BaYCuSe3 [Cmcm] | r2SCAN+rVV10 | field gradient Vzz (Cu): -1.02 ×10²¹ V/m² | field gradient's asymmetry (Cu): 0.68 | quadrupole coupling size (Cu): 5.42 MHz | highest NQR line (Cu): 2.91 MHz